Computed values

| Formula | Space group | System | Theory | Remark | Result |
|---|---|---|---|---|---|
| orthorhombic Al2GaAg3 | Pmmn, no. 59 | - | r2SCAN | - | mean Bader basin volume (Ag) 19.1 Å³; mean Bader basin volume (Ga) 16.9 Å³; mean Bader basin volume (Al) 12.4 Å³ |
| AgCu2PS4 | Pmn21 | Pd substituting for Cu, 12.5% Pd | PBEsol+DMFT | - | largest lasting moment of a d shell in the paramagnet 0.027 μB; largest instantaneous moment of a d shell 0.467 μB |
| tetragonal K2Si4O9 | I-4, no. 82 | - | r2SCAN | - | magnetic moment 0.00 μB/atom |
| CsCa2Cr2H11 | I4/mmm | - | r2SCAN | - | energy above hull 0.0 meV/atom; cohesive energy 2.73 eV/atom; density 2.70 g/cm³ |
| tetragonal CaSiAs2 | I-42d, no. 122 | - | HSE06 | - | calculated least direct gap 2.09 eV; calculated band gap with spin-orbit coupling 1.53 eV |
| monoclinic CoNa2Cl2F2 | C2/m, no. 12 | - | r2SCAN+U | - | formation energy -2.18 eV/atom |
| BeO | - | interstitial Ti (Ti(i)) diffusion, wurtzite, q=+2, unpaired electrons: 2 | RPA+ on r2SCAN's orbitals | this method missed its lab check | migration barrier (within the (0 0 1) plane) 1.07 eV |
| Ba4Sc3UO12 | Im-3m | - | r2SCAN | - | permittivity at 633 nm (ε1) 4.0; permittivity at 633 nm (ε2) 0.46 |
| orthorhombic Cu2BaP4 | Fddd, no. 70 | - | r2SCAN | - | bulk over shear modulus 1.77; longitudinal sound speed 5.38 km/s; transverse sound speed 3.05 km/s; mean sound speed 3.40 km/s; Debye temperature 380 K; minimum lattice thermal conductivity 0.91 W/(m K) |
| tetragonal ZnCuAgGeTe4 | I-4, no. 82 | hole-type charge carriers | r2SCAN with spin–orbit coupling | The undoped crystal's own electrons and holes change the coefficient by 10 μV/K or more up to 10²⁰ per cm³ at 300 K, up to 10²⁰ at 600 K and up to 10²⁰ at 900 K, and the second set's often at heavier doping and lower temperature too. Those values, of which some even have their sign reversed, hang on the overlap, and on giving electrons and holes the same relaxation time. r2SCAN can close a real gap. HSE06 gives these bands a gap of 0.19 eV | highest power factor over relaxation time (300 K) 5.1 ×10¹⁰ W/(m K² s); highest power factor over relaxation time (600 K) 20 ×10¹⁰ W/(m K² s); highest power factor over relaxation time (900 K) 37 ×10¹⁰ W/(m K² s) |
| LaNi2SnSb | P4/nmm | - | r2SCAN | - | absorption of a small sphere in water (400 to 700 nm) 18 μm²/μm³; absorption of a small sphere in water (700 to 1350 nm) 7.3 μm²/μm³ |
| tetragonal MnNdGeH | P4/nmm, no. 129 | - | r2SCAN | - | elastic constant (C11) 177 GPa; elastic constant (C12) 31.7 GPa; elastic constant (C13) 52.3 GPa; elastic constant (C33) 98.9 GPa; elastic constant (C44) 71.7 GPa; elastic constant (C66) 55.7 GPa |
| orthorhombic ZnTm2BaO5 | Pnma, no. 62 | - | r2SCAN | - | elastic constant (C11) 265 GPa; elastic constant (C12) 75.0 GPa; elastic constant (C13) 108 GPa; elastic constant (C22) 327 GPa; elastic constant (C23) 72.6 GPa; elastic constant (C33) 231 GPa |
| amorphous Si3N4 | - | interstitial Pt | HSE06 | this method missed its lab check in oxides; a learned potential made the glass | standard deviation over sites of the vertical level above valence band (charge +2 to +1) 0.55 eV; standard deviation over sites of the vertical level above valence band (charge +1 to 0) 0.44 eV; standard deviation over sites of the vertical level above valence band (charge 0 to +1) 0.18 eV; standard deviation over sites of the vertical level above valence band (charge -1 to 0) 0.43 eV |
| monoclinic Hg3SeS2 | Cc, no. 9 | - | r2SCAN with spin–orbit coupling | The undoped crystal's own electrons and holes change the coefficient by 10 μV/K or more up to 10¹⁹ per cm³ at 300 K, up to 10²⁰ at 600 K and up to 10²⁰ at 900 K, and the second set's often at heavier doping and lower temperature too. Those values, of which some even have their sign reversed, hang on the overlap, and on giving electrons and holes the same relaxation time. r2SCAN can close a real gap | undoped conductivity over relaxation time (300 K) 0.90 ×10¹⁸ per Ω m s; undoped conductivity over relaxation time (600 K) 2.3 ×10¹⁸ per Ω m s; undoped conductivity over relaxation time (900 K) 4.0 ×10¹⁸ per Ω m s |
| trigonal Bi2PbO6 | P-31m, no. 162 | lattice parameters set to CaBi2O6 values | r2SCAN | - | elastic constant C33 109.6 GPa; elastic constant C44 48.76 GPa; Poisson's ratio (Hill average) 0.351; longitudinal speed of sound in a polycrystal 4.420 km/s; transverse speed of sound in a polycrystal 2.117 km/s; elastic Debye temperature 288.5 K |